According to r²SCAN, monoclinic Pd5PtCu6 (C2/m) has an electrons per atom (filled shells, Pd 4d) of 9.4, a band centre from the Fermi level (filled shells, Pd 4d) of -2.87 eV, an electrons per atom (filled shells, Pt 5d) of 9.1, a band centre from the Fermi level (filled shells, Pt 5d) of -3.19 eV, an electrons per atom (filled shells, Cu 3d) of 9.8 and a band centre from the Fermi level (filled shells, Cu 3d) of -2.26 eV.
According to r²SCAN, trigonal CsRu(PO4)2 (P-3) has an electrons per atom (filled shells, O 2p) of 5.0 and a band centre from the valence band top (filled shells, O 2p) of -3.27 eV.
According to r²SCAN+U, rhombohedral FeTi2(PO4)3 (R-3c) has an electrons per atom (filled shells, O 2p) of 5.0 and a band centre from the valence band top (filled shells, O 2p) of -5.70 eV.
At the r²SCAN+U level, triclinic Mn5Fe4O12 (P-1) shows an electrons per atom (filled shells, Mn 3d) of 5.1, a band centre from the valence band top (filled shells, Mn 3d) of -3.36 eV, an electrons per atom (filled shells, Fe 3d) of 5.7, a band centre from the valence band top (filled shells, Fe 3d) of -6.57 eV, an electrons per atom (filled shells, O 2p) of 5.2 and a band centre from the valence band top (filled shells, O 2p) of -4.12 eV.
At the r²SCAN level, orthorhombic Ni3In (Pmmn) shows an electrons per atom (filled shells, Ni 3d) of 8.9, a band centre from the Fermi level (filled shells, Ni 3d) of -1.71 eV, an electrons per atom (filled shells, In 5s) of 1.3, a band centre from the Fermi level (filled shells, In 5s) of -6.69 eV, an electrons per atom (filled shells, In 5p) of 2.6 and a band centre from the Fermi level (filled shells, In 5p) of -3.78 eV.
According to r²SCAN+rVV10, monoclinic NiTe2Se2 (C2/m) has an electrons per atom (filled shells, Se 4p) of 4.4 and a band centre from the Fermi level (filled shells, Se 4p) of -3.14 eV.
According to r²SCAN, hexagonal LaIr3Ge2 (P6/mmm) has an electrons per atom (filled shells, La 5d) of 2.1, a band centre from the Fermi level (filled shells, La 5d) of -3.12 eV, an electrons per atom (filled shells, La 4f) of 0.2, a band centre from the Fermi level (filled shells, La 4f) of -2.18 eV, an electrons per atom (filled shells, Ir 5d) of 8.1 and a band centre from the Fermi level (filled shells, Ir 5d) of -3.10 eV.
At the r²SCAN+rVV10 level, monoclinic Eu2Cd2As3 (C2/m) shows an electrons per atom (filled shells, Eu 5d) of 1.6, an electrons per atom (filled shells, Eu 4f) of 6.9, a band centre from the Fermi level (filled shells, Eu 4f) of -0.41 eV, an electrons per atom (filled shells, Cd 4d) of 10, a band centre from the Fermi level (filled shells, Cd 4d) of -9.74 eV and an electrons per atom (filled shells, As 4s) of 1.6.
At the r²SCAN level, monoclinic Y5NS5 (C2/m) shows an electrons per atom (filled shells, Y 4d) of 1.7, a band centre from the Fermi level (filled shells, Y 4d) of -3.89 eV, an electrons per atom (filled shells, N 2p) of 4.2, a band centre from the Fermi level (filled shells, N 2p) of -3.68 eV, an electrons per atom (filled shells, S 3p) of 4.7 and a band centre from the Fermi level (filled shells, S 3p) of -4.59 eV.
At the r²SCAN+rVV10 level, cubic Rb4Cd3SnBr12 (Im-3m) shows an electrons per atom (filled shells, Sn 5p) of 1.5, an electrons per atom (filled shells, Br 4p) of 5.6 and a band centre from the valence band top (filled shells, Br 4p) of -2.63 eV.
At the r²SCAN level, ZrTi2Se4 (C2/m) shows an electrons per atom (filled shells, Zr 4d) of 2.9, an electrons per atom (filled shells, Ti 3d) of 2.8, a band centre from the Fermi level (filled shells, Ti 3d) of -2.43 eV, an electrons per atom (filled shells, Se 4p) of 4.6 and a band centre from the Fermi level (filled shells, Se 4p) of -4.23 eV.
According to r²SCAN+rVV10, C18H12N2O2 (P-1) has an electrons per atom (filled shells, N 2p) of 3.4 and a band centre from the valence band top (filled shells, N 2p) of -5.94 eV.
According to r²SCAN, tetragonal Rb2KZrOF5 (I4mm) has an electrons per atom (filled shells, O 2p) of 5.0, a band centre from the valence band top (filled shells, O 2p) of -0.17 eV, an electrons per atom (filled shells, F 2p) of 5.7 and a band centre from the valence band top (filled shells, F 2p) of -3.04 eV.
At the r²SCAN level, rhombohedral LaSc2MgCu4 (R-3m) shows an electrons per atom (filled shells, Cu 3d) of 9.7 and a band centre from the Fermi level (filled shells, Cu 3d) of -3.25 eV.
According to r²SCAN+rVV10, tetragonal Ca8Sb5S (I-4) has an electrons per atom (filled shells, Sb 5s) of 1.8, a band centre from the Fermi level (filled shells, Sb 5s) of -8.29 eV, an electrons per atom (filled shells, Sb 5p) of 4.8, a band centre from the Fermi level (filled shells, Sb 5p) of -1.34 eV, an electrons per atom (filled shells, S 3p) of 5.4 and a band centre from the Fermi level (filled shells, S 3p) of -3.01 eV.
At the r²SCAN+rVV10 level, Rb2Ac2HfS6 (C2/m) shows an electrons per atom (filled shells, Rb 4p) of 6.0, a band centre from the valence band top (filled shells, Rb 4p) of -9.96 eV, an electrons per atom (filled shells, Ac 6d) of 1.7, an electrons per atom (filled shells, Ac 5f) of 0.5, a band centre from the valence band top (filled shells, Ac 5f) of -2.24 eV and an electrons per atom (filled shells, Hf 5d) of 2.5.